Calculated properties

Task: estimate the DFT (r2SCAN) result for ZnAuF6 (P21/c, monoclinic).
Answer: total spin moment per formula unit 0.00 μB